DFT results

At the PBEsol level, orthorhombic NbW3O8 (Pmmm, No. 47) shows a unit-cell volume (Z = 1) of 133.3 Å³. According to HSE06, tetragonal GeSi3 (I-42d, No. 122) has a conventional cell volume of 331.7 Å³, a number of atoms in the cell of 16 and a volume per atom of 20.73 Å³. According to r²SCAN, Mn2Al3Si (C2) has a unit cell volume of 159.7 Å³ and a number of atoms in the cell of 12. According to r²SCAN, KCo2Sb2 (I4/mmm) has a volume of the conventional unit cell of 223.3 Å³ and a number of formula units Z of 2. At the HSE06 level, monoclinic Sc2BiS (C2/m, No. 12) shows a unit cell volume of 173.8 Å³ and a number of atoms in the cell of 8. At the r²SCAN level, monoclinic Sc5Ir (C2/m, No. 12) shows a unit cell volume (12 atoms) of 266.4 Å³ and a volume per atom of 22.20 Å³. At the r²SCAN level, orthorhombic La2PtN2 (Fmmm, No. 69) shows a unit cell volume of 356.9 Å³, a number of formula units Z of 4 and a volume per atom of 17.85 Å³. According to r²SCAN, trigonal In6N4PAs (P3m1, No. 156) has a volume of the unit cell of 227.3 Å³ and a number of atoms in the cell of 12. At the r²SCAN level, wadeite-type K2TiSi3O9 shows a unit-cell volume of 396.0 Å³, a number of formula units Z of 2 and a volume per atom of 13.20 Å³. According to r2SCANh, zinc-blende ZnS (F-43m) has a cell volume V (Z = 4) of 156.6 Å³ and a volume per atom of 19.58 Å³. At the r²SCAN level, Hf5Hg3N3 (P63mc) shows a cell volume (Z = 2) of 352.9 Å³. According to r²SCAN, K2ZnSiO4 (I-4) has a cell volume V of 230.2 Å³ and a number of formula units Z of 2.